{"formula": "CsRbV2N4", "sg": "#216", "xc": "PET-OMAD-S (machine-learned potential)", "volume of the conventional unit cell [Å³]": 561.8, "number of formula units Z": 4}
{"formula": "Ag2BeGeSe4", "sg": "#82", "xc": "r2SCAN+rVV10", "unit cell volume [Å³]": 362.2, "number of atoms in the cell": 16}
{"formula": "tin(II) sulfide", "sg": "#64", "xc": "rev-vdW-DF2", "cell volume [Å³]": 403.0, "number of atoms in the cell": 16}
{"formula": "Cu2AlGaSe2Te2", "sg": "C2", "xc": "PBEsol+D3(BJ)", "unit-cell volume [Å³]": 373.6, "number of atoms in the cell": 16, "volume per atom [Å³]": 23.35}
{"formula": "Mn2Pd9Bi", "sg": "#123", "xc": "r2SCAN", "cell volume V [Å³]": 187.6, "number of formula units Z": 1, "volume per atom [Å³]": 15.63}
{"formula": "BaCdS2", "sg": "#122", "xc": "HSEsol", "unit cell volume [Å³]": 433.9, "number of formula units Z": 4}
{"formula": "AlCo3Ag", "sg": "#160", "xc": "MACE-MPA-0 (machine-learned potential)", "volume of the conventional unit cell (hexagonal axes, 15 atoms) [Å³]": 194.5}
{"formula": "Ru4Zn3Sn", "sg": "I4/mmm", "xc": "SCAN+rVV10", "volume of the unit cell (16 atoms) [Å³]": 222.9, "volume per atom [Å³]": 13.93}
{"formula": "MgZnO2", "sg": "Pmmn", "xc": "PET-OMAD-S+D3(BJ) (machine-learned potential)", "unit cell volume [Å³]": 74.63, "number of atoms in the cell": 8}
{"formula": "rock-salt PbSe", "sg": "Fm-3m", "xc": "HSE06+D3", "unit-cell volume [Å³]": 223.2, "number of formula units Z": 4, "volume per atom [Å³]": 27.90}
{"formula": "Nb3As", "sg": "#223", "xc": "PET-OMat-S (machine-learned potential)", "unit cell volume [Å³]": 138.5, "number of formula units Z": 2}
{"formula": "ScHf2N3", "sg": "#164", "xc": "SOGGA", "cell volume [Å³]": 67.20, "number of atoms in the cell": 6}
{"formula": "In2Ga2SbAs3", "sg": "#160", "xc": "LDA", "unit cell volume (hexagonal axes) [Å³]": 631.7, "number of atoms in the cell": 24}
{"formula": "Pt5Rh3", "sg": "#139", "xc": "PBE", "volume of the conventional unit cell [Å³]": 240.7, "number of atoms in the cell": 16, "volume per atom [Å³]": 15.04}
{"formula": "BaSrAl7Ge", "sg": "#99", "xc": "PBE", "unit cell volume (10 atoms) [Å³]": 230.1}
{"formula": "Bi2UO6", "sg": "P21/c", "xc": "r2SCAN", "unit cell volume [Å³]": 269.5, "number of atoms in the cell": 18}
{"formula": "MgCu4Sn", "sg": "F-43m", "xc": "r2SCAN", "volume of the unit cell (Z = 4) [Å³]": 341.3}
{"formula": "TiNb", "sg": "#129", "xc": "r2SCAN", "volume of the conventional unit cell [Å³]": 70.29, "number of atoms in the cell": 4}
{"formula": "GaBNP", "sg": "#156", "xc": "r2SCAN+rVV10", "unit cell volume (4 atoms) [Å³]": 52.74}
{"formula": "TaCo3Si5", "sg": "Imm2", "xc": "MACE-MPA-0 (machine-learned potential)", "unit cell volume [Å³]": 249.5, "number of atoms in the cell": 18, "volume per atom [Å³]": 13.86}
{"formula": "KNiO2", "sg": "#15", "xc": "r2SCAN+U", "volume of the unit cell [Å³]": 284.8, "number of formula units Z": 4}
{"formula": "Sc2CuInO5", "sg": "P3m1", "xc": "PBEsol", "unit cell volume [Å³]": 110.7, "number of formula units Z": 1}
{"formula": "GeSn4", "sg": "#166", "xc": "GFN1-xTB (tight binding)", "cell volume (hexagonal axes, 30 atoms) [Å³]": 955.0}
{"formula": "Nb2CCl2", "sg": "#166", "xc": "r2SCAN+rVV10", "volume of the conventional unit cell (hexagonal axes, 15 atoms) [Å³]": 239.1}
{"formula": "corundum-type Mg4Ta2O9", "sg": "#165", "xc": "HSE06", "conventional cell volume [Å³]": 322.8, "number of atoms in the cell": 30, "volume per atom [Å³]": 10.76}
{"formula": "D022 zirconium trialuminide", "xc": "PBEsol", "unit cell volume (8 atoms) [Å³]": 138.3, "volume per atom [Å³]": 17.29}
{"formula": "Sn2GeSi", "sg": "#160", "xc": "PBEsol", "unit cell volume (hexagonal axes) [Å³]": 332.0, "number of atoms in the cell": 12, "volume per atom [Å³]": 27.67}
{"formula": "SrLaTaO4F2", "sg": "#2", "xc": "r2SCAN", "cell volume [Å³]": 263.5, "number of atoms in the cell": 18}
{"formula": "AgInSn", "sg": "#216", "xc": "PBEsol", "conventional cell volume (12 atoms) [Å³]": 288.9, "volume per atom [Å³]": 24.07}
{"formula": "PtNi3", "sg": "#166", "xc": "HISS", "remark": "doubtful", "cell volume V (hexagonal axes) [Å³]": 154.4, "number of atoms in the cell": 12}
{"formula": "InN", "sg": "P-6m2", "xc": "PBE", "cell volume [Å³]": 27.16, "number of atoms in the cell": 2}
{"formula": "Li2Si2O5·10H2O", "sg": "#41", "xc": "r2SCAN+rVV10", "conventional cell volume [Å³]": 1125, "number of formula units Z": 4}